DFT results

At the vdW-DF-cx level, monoclinic Sn6Ge14As [Cm] (middle pair) (remark: doubtful: it includes the strain energy of another functional's geometry) shows an interaction energy of the pair (negative for attraction) of 0.368 eV. At the r2SCAN+D3(BJ) level, Li12Cu3Se2Br13 [P1] (close pair) (remark: doubtful: it includes the strain energy of another functional's geometry) shows an interaction energy of the pair (negative for attraction) of 1.129 eV.